Calculations on orthorhombic PdSi with r2SCAN meta-GGA yield an unscreened plasma frequency of 5.5 eV, an rms electron speed at EF of 0.82 ×10⁶ m/s, a spin-summed density of states at the Fermi energy of 0.25 per eV per atom, a dimensionless electron–phonon coupling (EPC) strength λ of 0.36, a λtr of 0.41 and a phonon energy at which the cumulative transport electron-phonon coupling reaches half its total of 15 meV.

Calculations on Zr2CuSb3 (space group P-4m2) with r2SCAN meta-GGA yield an unscreened plasma frequency of 3.6 eV, an rms electron speed at EF of 0.53 ×10⁶ m/s, a spin-summed density of states at the Fermi energy of 0.39 per eV per atom, a dimensionless electron–phonon coupling (EPC) strength λ of 0.37, a λtr of 0.41 and a phonon energy at which the cumulative transport electron-phonon coupling reaches half its total of 13 meV.

With r2SCAN meta-GGA, we obtain for Ni2SbTe2 (space group P63/mmc) a plasma energy ħω_p along a of 3.9 eV and a ħω_p,c of 2.0 eV.

With PBEsol + SOC, we obtain for ZrPtGa (space group P-62c) a plasma energy ħω_p along a of 0.93 eV and a ħω_p,c of 2.4 eV.

Calculations on L10 MgIn with r2SCAN meta-GGA yield a plasma energy ħω_p along a of 9.9 eV and a ħω_p,c of 9.1 eV.

Calculations on PtTe (space group R-3m) with r2SCAN meta-GGA yield an unscreened plasma frequency of 5.9 eV, an rms electron speed at EF of 0.83 ×10⁶ m/s, a spin-summed density of states at the Fermi energy of 0.45 per eV per atom, a dimensionless electron–phonon coupling (EPC) strength λ of 0.42, a λtr of 0.39 and a phonon energy at which the cumulative transport electron-phonon coupling reaches half its total of 9.4 meV.

With PBEsol + SOC, we obtain for Ti2MnPt (space group P4/mmm) an unscreened plasma frequency of 4.2 eV, an rms electron speed at EF of 0.38 ×10⁶ m/s, a spin-summed density of states at the Fermi energy of 0.66 per eV per atom, a dimensionless electron–phonon coupling (EPC) strength λ of 0.52, a λtr of 0.57 and a phonon energy at which the cumulative transport electron-phonon coupling reaches half its total of 10 meV.

With r2SCAN meta-GGA, we obtain for MgB (space group R-3m) an unscreened plasma frequency of 5.8 eV, an rms electron speed at EF of 0.83 ×10⁶ m/s, a spin-summed density of states at the Fermi energy of 0.23 per eV per atom, a dimensionless electron–phonon coupling (EPC) strength λ of 0.40, a λtr of 0.27 and a phonon energy at which the cumulative transport electron-phonon coupling reaches half its total of 58 meV.

With r2SCAN meta-GGA, we obtain for Ni2ZnGe (space group Fm-3m) an unscreened plasma frequency of 7.0 eV, an rms electron speed at EF of 0.71 ×10⁶ m/s, a spin-summed density of states at the Fermi energy of 0.44 per eV per atom, a dimensionless electron–phonon coupling (EPC) strength λ of 0.61, a λtr of 0.75 and a phonon energy at which the cumulative transport electron-phonon coupling reaches half its total of 9.9 meV.

Calculations on Pt6CuGa (space group Fm-3m) with PBEsol + SOC yield an unscreened plasma frequency of 4.1 eV, an rms electron speed at EF of 0.29 ×10⁶ m/s, a ħω_ln of 11 meV, a λ-weighted rms phonon frequency √⟨ω²⟩ of 13 meV, a λ⟨(ħω)²⟩ of 100 meV² and a median phonon energy weighted by α²F(ω)/ω of 12 meV.

With r2SCAN meta-GGA, we obtain for silver subfluoride (Ag2F) (space group P-3m1) an unscreened plasma frequency of 4.8 eV, an rms electron speed at EF of 1.08 ×10⁶ m/s, a ħω_ln of 13 meV, a λ-weighted rms phonon frequency √⟨ω²⟩ of 18 meV, a λ⟨(ħω)²⟩ of 94 meV² and a median phonon energy weighted by α²F(ω)/ω of 11 meV.

With r2SCAN meta-GGA, we obtain for ordered Hf0.5Zr0.5C (space group P4/mmm) an unscreened plasma frequency of 3.3 eV, an rms electron speed at EF of 0.67 ×10⁶ m/s, a spin-summed density of states at the Fermi energy of 0.12 per eV per atom, a dimensionless electron–phonon coupling (EPC) strength λ of 0.19, a λtr of 0.21 and a phonon energy at which the cumulative transport electron-phonon coupling reaches half its total of 56 meV.

Calculations on Y5RuCu4 (space group P4/mmm) with r2SCAN meta-GGA yield a plasma energy ħω_p along a of 4.5 eV and a ħω_p,c of 4.1 eV.

Calculations on ThGeSe (space group I4/mmm) with PBEsol + SOC yield an unscreened plasma frequency of 4.0 eV, an rms electron speed at EF of 0.78 ×10⁶ m/s, a ħω_ln of 9.8 meV, a λ-weighted rms phonon frequency √⟨ω²⟩ of 12 meV, a λ⟨(ħω)²⟩ of 71 meV² and a median phonon energy weighted by α²F(ω)/ω of 9.3 meV.

With r2SCAN meta-GGA, we obtain for La3NiPt2In3 (space group P-62m) an unscreened plasma frequency of 3.3 eV, an rms electron speed at EF of 0.30 ×10⁶ m/s, a ħω_ln of 10 meV, a λ-weighted rms phonon frequency √⟨ω²⟩ of 12 meV, a λ⟨(ħω)²⟩ of 120 meV² and a median phonon energy weighted by α²F(ω)/ω of 11 meV.

With r2SCAN meta-GGA, we obtain for Ti2BN (space group Cmcm) an unscreened plasma frequency of 3.8 eV, an rms electron speed at EF of 0.39 ×10⁶ m/s, a ħω_ln of 35 meV, a λ-weighted rms phonon frequency √⟨ω²⟩ of 45 meV, a λ⟨(ħω)²⟩ of 760 meV² and a median phonon energy weighted by α²F(ω)/ω of 32 meV.

With r2SCAN meta-GGA, we obtain for TmRuGe (space group Pnma) an unscreened plasma frequency of 3.2 eV, an rms electron speed at EF of 0.30 ×10⁶ m/s, a spin-summed density of states at the Fermi energy of 0.80 per eV per atom, a dimensionless electron–phonon coupling (EPC) strength λ of 0.60, a λtr of 0.61 and a phonon energy at which the cumulative transport electron-phonon coupling reaches half its total of 13 meV.

Calculations on SrLaPd4In2 (space group P-6m2) with r2SCAN meta-GGA yield an unscreened plasma frequency of 4.9 eV, an rms electron speed at EF of 0.69 ×10⁶ m/s, a spin-summed density of states at the Fermi energy of 0.45 per eV per atom, a dimensionless electron–phonon coupling (EPC) strength λ of 0.34, a λtr of 0.35 and a phonon energy at which the cumulative transport electron-phonon coupling reaches half its total of 8.8 meV.

Calculations on δ-Ni2Al3 (space group P-3m1) with r2SCAN meta-GGA yield a plasma energy ħω_p along a of 5.8 eV and a ħω_p,c of 4.5 eV.

Calculations on HfCuSn (space group P63mc) with PBEsol + SOC yield a plasma energy ħω_p along a of 2.1 eV and a ħω_p,c of 4.1 eV.

With PBEsol + SOC, we obtain for La3Sn7 (space group Cmmm) an unscreened plasma frequency of 3.6 eV, an rms electron speed at EF of 0.46 ×10⁶ m/s, a ħω_ln of 9.3 meV, a λ-weighted rms phonon frequency √⟨ω²⟩ of 11 meV, a λ⟨(ħω)²⟩ of 77 meV² and a median phonon energy weighted by α²F(ω)/ω of 9.4 meV.

Calculations on Hf2V3Co (space group R-3m) with r2SCAN meta-GGA yield an unscreened plasma frequency of 2.7 eV, an rms electron speed at EF of 0.32 ×10⁶ m/s, a ħω_ln of 19 meV, a λ-weighted rms phonon frequency √⟨ω²⟩ of 22 meV, a λ⟨(ħω)²⟩ of 120 meV² and a median phonon energy weighted by α²F(ω)/ω of 18 meV.

With r2SCAN meta-GGA, we obtain for LaRh2Ge2 (space group I4/mmm) a plasma energy ħω_p along a of 3.2 eV and a ħω_p,c of 5.3 eV.

Calculations on YNiP (space group P63/mmc) with r2SCAN meta-GGA yield a plasma energy ħω_p along a of 3.9 eV and a ħω_p,c of 3.0 eV.

Calculations on beta-WB with PBEsol + SOC yield a plasma energy ħω_p along a of 6.4 eV, a plasma energy ħω_p in the b direction of 7.1 eV and a ħω_p,c of 7.9 eV.

Calculations on YMgRh (space group Pnma) with r2SCAN meta-GGA yield a plasma energy ħω_p along a of 3.8 eV, a plasma energy ħω_p in the b direction of 4.2 eV and a ħω_p,c of 3.5 eV.

Calculations on L12 ZrPt3 with PBEsol + SOC yield an unscreened plasma frequency of 2.2 eV, an rms electron speed at EF of 0.50 ×10⁶ m/s, a ħω_ln of 14 meV, a λ-weighted rms phonon frequency √⟨ω²⟩ of 18 meV, a λ⟨(ħω)²⟩ of 17 meV² and a median phonon energy weighted by α²F(ω)/ω of 17 meV.

Calculations on ordered W0.875Mo0.125 (space group Im-3m) with r2SCAN meta-GGA yield an unscreened plasma frequency of 7.4 eV, an rms electron speed at EF of 0.93 ×10⁶ m/s, a ħω_ln of 20 meV, a λ-weighted rms phonon frequency √⟨ω²⟩ of 21 meV, a λ⟨(ħω)²⟩ of 120 meV² and a median phonon energy weighted by α²F(ω)/ω of 20 meV.

With r2SCAN meta-GGA, we obtain for Y2AlSi2 (space group Immm) an unscreened plasma frequency of 4.0 eV, an rms electron speed at EF of 0.51 ×10⁶ m/s, a spin-summed density of states at the Fermi energy of 0.48 per eV per atom, a dimensionless electron–phonon coupling (EPC) strength λ of 0.39, a λtr of 0.39 and a phonon energy at which the cumulative transport electron-phonon coupling reaches half its total of 23 meV.

Calculations on Hf2TlC (space group P63/mmc) with PBEsol + SOC yield an unscreened plasma frequency of 3.9 eV, an rms electron speed at EF of 0.66 ×10⁶ m/s, a spin-summed density of states at the Fermi energy of 0.23 per eV per atom, a dimensionless electron–phonon coupling (EPC) strength λ of 0.15, a λtr of 0.17 and a phonon energy at which the cumulative transport electron-phonon coupling reaches half its total of 16 meV.

Calculations on HfGeS (space group P4/nmm) with r2SCAN meta-GGA yield a plasma energy ħω_p along a of 3.7 eV and a ħω_p,c of 1.1 eV.

With r2SCAN meta-GGA, we obtain for Sc3GeSe2 (space group Immm) an unscreened plasma frequency of 3.9 eV, an rms electron speed at EF of 0.63 ×10⁶ m/s, a spin-summed density of states at the Fermi energy of 0.31 per eV per atom, a dimensionless electron–phonon coupling (EPC) strength λ of 0.22, a λtr of 0.28 and a phonon energy at which the cumulative transport electron-phonon coupling reaches half its total of 24 meV.